Calculated properties

Ca3 O14 Sb3 Y2 [C2/m] by r2SCAN meta-GGA -> net magnetic moment 0.05 μB per atom
ZrPtIn2 [Cmcm] by r2SCAN meta-GGA -> electrons per atom (filled shells, In 5p) 2.3, band centre from the Fermi level (filled shells, In 5p) -3.68 eV
Sr2ZnBiAs [Cmc21] by r2SCAN+rVV10 -> bulk modulus 38 GPa
Ba2SrCaPt [P4/mmm] by r2SCAN meta-GGA -> field gradient Vzz (Ba) -9.00 ×10²¹ V/m², field gradient's asymmetry (Ba) 0.25, quadrupole coupling size (Ba) 51.4 MHz, highest NQR line (Ba) 26.0 MHz, field gradient Vzz (Ca) -4.30 ×10²¹ V/m², field gradient's asymmetry (Ca) 0.00